{"formula": "copper hafnium nitride (CuHf₃N₄)", "sg": "Pm-3m", "xc": "r2SCAN", "mass density [g cm⁻³]": 12.23, "mean nearest-neighbour distance [angstrom]": 2.232, "a [angstrom]": 4.463, "⟨d⟩ from the Cu site to its 6 NNs [angstrom]": 2.232}
{"formula": "hafnium titanium nitride (HfTi₅N₄)", "sg": "C2/m", "xc": "r2SCAN", "mass density [g cm⁻³]": 6.68, "E_compound − E_competing phases [meV/atom]": 78, "E_coh [eV/atom]": 6.49, "DOS(EF) [per eV per atom]": 0.51}
{"formula": "Zr₂TiRh₉ intermetallic", "sg": "P-3m1", "xc": "r2SCAN", "mass density [g cm⁻³]": 10.83, "mean nearest-neighbour distance [angstrom]": 2.716, "a [angstrom]": 5.510, "lattice parameter c [angstrom]": 6.742, "⟨d⟩ from the Zr site to its 12 NNs [angstrom]": 2.768}
{"formula": "glassy Al₂O₃–B₂O₃–Li₂O–SiO₂ (74.3 mol% Al₂O₃, 9.5 mol% B₂O₃, 6.7 mol% Li₂O, 9.5 mol% SiO₂)", "xc": "r2SCAN+rVV10", "remark": "a learned potential made the glass", "ρ [g cm⁻³]": 2.92}
{"formula": "Mg₂B₆O₉ClF₂(NO₃)", "sg": "P3", "case": "no spin", "xc": "r2SCAN+U+rVV10", "mass density [g cm⁻³]": 2.58}
{"formula": "nickel molybdenum oxide (Ni₃MoO₆)", "sg": "P-3m1", "xc": "r2SCAN+U", "mass density [g cm⁻³]": 5.69, "E_compound − E_competing phases [meV/atom]": 126}
{"formula": "Sc₂SCl₂", "sg": "C2/m", "xc": "r2SCAN", "mass density [g cm⁻³]": 2.98, "E_compound − E_competing phases [meV/atom]": -12, "DOS(EF) [per eV per atom]": 0.42}
{"formula": "palladium aluminum germanide (Pd₅AlGe)", "sg": "P4/mmm", "xc": "r2SCAN", "mass density [g cm⁻³]": 9.81, "E_compound − E_competing phases [meV/atom]": 17, "E_coh [eV/atom]": 4.59, "DOS(EF) [per eV per atom]": 0.26}
{"formula": "NbOF", "sg": "P4/mmm", "xc": "r2SCAN", "mass density [g cm⁻³]": 4.64, "E_compound − E_competing phases [meV/atom]": 89, "E_coh [eV/atom]": 6.14, "DOS(EF) [per eV per atom]": 0.26}
{"formula": "amorphous Sn67In22Ga11 oxide", "xc": "r2SCAN+rVV10", "remark": "a learned potential made the glass", "ρ [g cm⁻³]": 6.609, "modulus of elasticity [GPa]": 118.026, "average cation coordination number": 5.794, "average nearest-neighbor bond length [angstrom]": 2.078, "formation energy relative to the pure elements [eV/atom]": -1.778}
{"formula": "erbium hafnium zinc silicide (ErHfZnSi₂)", "sg": "Pmm2", "xc": "r2SCAN", "mass density [g cm⁻³]": 8.63, "E_compound − E_competing phases [meV/atom]": 58, "DOS(EF) [per eV per atom]": 0.34}
{"formula": "NaLu₆Pt₇ intermetallic", "sg": "R-3", "xc": "MS2", "mass density [g cm⁻³]": 15.05, "DOS(EF) [per eV per atom]": 0.48}
{"formula": "yttrium lutetium tantalum nitride (YLuTa₂N₄)", "sg": "P-6m2", "case": "2 + 2 superlattice", "xc": "r2SCAN", "mass density [g cm⁻³]": 11.94, "mean nearest-neighbour distance [angstrom]": 2.261, "a [angstrom]": 3.156, "lattice parameter c [angstrom]": 21.98, "avg. distance from Lu to its 6 NNs [angstrom]": 2.300, "avg. distance from Y to its 6 NNs [angstrom]": 2.347}
{"formula": "cesium sodium lead fluoride (CsNaPbF₆)", "sg": "P312", "xc": "r2SCAN+rVV10", "mass density [g cm⁻³]": 4.24, "E_compound − E_competing phases [meV/atom]": 42, "E_coh [eV/atom]": 3.76}
{"formula": "ytterbium zinc selenide (Yb₂ZnSe₄)", "sg": "Fd-3m", "xc": "r2SCAN+rVV10", "mass density [g cm⁻³]": 6.71}
{"formula": "glassy Si₆Sb₂₃Se₇₁ (at.%)", "xc": "a learned potential", "remark": "the network and its density may be an artifact of the potential", "ρ [g cm⁻³]": 4.678, "number density [atoms/nm³]": 32.851}
{"formula": "glassy ZnO–MgO–SnO₂–Ga₂O₃ (58.3 mol% ZnO, 20.8 mol% MgO, 16.7 mol% SnO₂, 4.2 mol% Ga₂O₃)", "xc": "r2SCAN+rVV10", "remark": "a learned potential made the glass", "ρ [g cm⁻³]": 5.388, "modulus of elasticity [GPa]": 114.056, "average cation coordination number": 4.578, "average nearest-neighbor bond length [angstrom]": 2.000, "formation energy relative to the pure elements [eV/atom]": -1.883}
{"formula": "C₁₂H₁₆Cs₂N₁₂O₁₆Zn", "sg": "C2/m", "xc": "r2SCAN+rVV10", "remark": "elastically unstable", "mass density [g cm⁻³]": 2.48}
{"formula": "silver nickel oxide (Ag₂NiO₂)", "sg": "C2/m", "xc": "r2SCAN", "mass density [g cm⁻³]": 8.53}
{"formula": "TiGa₂Sn₂ intermetallic", "sg": "Immm", "xc": "r2SCAN", "mass density [g cm⁻³]": 6.64, "E_compound − E_competing phases [meV/atom]": 83, "E_coh [eV/atom]": 3.58, "DOS(EF) [per eV per atom]": 0.37}
{"formula": "glassy In₁₆Ge₄₆Se₃₈ (at.%)", "xc": "r2SCAN+rVV10", "remark": "a learned potential made the glass", "ρ [g cm⁻³]": 5.30}
{"formula": "yttrium chromium molybdenum nitride (YCrMoN₄)", "sg": "P2/m", "xc": "r2SCAN", "mass density [g cm⁻³]": 5.50, "E_compound − E_competing phases [meV/atom]": 246, "E_coh [eV/atom]": 5.43, "DOS(EF) [per eV per atom]": 0.27}
{"formula": "glassy Sn₉Sb₂₃Te₆₈ (at.%)", "xc": "r2SCAN+rVV10", "remark": "a learned potential made the glass", "ρ [g cm⁻³]": 5.913, "modulus of elasticity [GPa]": 20.940, "CN_avg": 2.712, "average nearest-neighbor bond length [angstrom]": 2.923, "formation energy relative to the pure elements [eV/atom]": -0.005}
{"formula": "zirconium aluminum silicide (ZrAl₂Si)", "sg": "Pmma", "xc": "r2SCAN", "mass density [g cm⁻³]": 4.20, "E_compound − E_competing phases [meV/atom]": 120, "E_coh [eV/atom]": 4.78, "DOS(EF) [per eV per atom]": 0.37}
{"formula": "SrCN₂", "sg": "R-3c", "case": "no spin", "xc": "r2SCAN", "mass density [g cm⁻³]": 3.05, "E_coh [eV/atom]": 5.64}
{"formula": "strontium zinc sulfide (Sr₂ZnS₃)", "sg": "Pnma", "xc": "r2SCAN", "mass density [g cm⁻³]": 3.94, "E_compound − E_competing phases [meV/atom]": 36, "E_coh [eV/atom]": 4.24}
{"formula": "calcium indium oxide (Ca₂In₂O₅)", "sg": "Ima2", "xc": "r2SCAN", "mass density [g cm⁻³]": 5.08}
{"formula": "manganese platinum antimonide (Mn₃PtSb₂)", "sg": "I-42d", "xc": "r2SCAN", "mass density [g cm⁻³]": 8.44, "E_coh [eV/atom]": 3.80, "DOS(EF) [per eV per atom]": 0.199}
{"formula": "Hf₂ZrOs₃Ir₃Al₃", "sg": "P3m1", "xc": "r2SCAN", "mass density [g cm⁻³]": 15.00, "E_compound − E_competing phases [meV/atom]": 14, "E_coh [eV/atom]": 7.12}
{"formula": "rubidium potassium cadmium arsenide (RbKCd₂As₂)", "sg": "P-3m1", "xc": "r2SCAN", "mass density [g cm⁻³]": 4.453, "mean nearest-neighbour distance [angstrom]": 2.980, "a [angstrom]": 4.551, "lattice parameter c [angstrom]": 10.38, "⟨d⟩ from the As site to its 3 NNs [angstrom]": 2.628}
{"formula": "cesium potassium nickel oxide (Cs₄KNiO₄)", "sg": "P2₁/c", "xc": "r2SCAN+U", "mass density [g cm⁻³]": 4.13, "E_compound − E_competing phases [meV/atom]": 62}
{"formula": "glassy Ge₁₈S₈₂ (at.%)", "xc": "r2SCAN+rVV10", "remark": "a learned potential made the glass", "ρ [g cm⁻³]": 2.361, "modulus of elasticity [GPa]": 10.921, "CN_avg": 2.360, "average nearest-neighbor bond length [angstrom]": 2.171, "formation energy relative to the pure elements [eV/atom]": -0.111}